Simulation summary

compound	symmetry	functional	calculated energy band gap [eV]
C30H18N4O6	P1	HSE06 hybrid DFT	2.6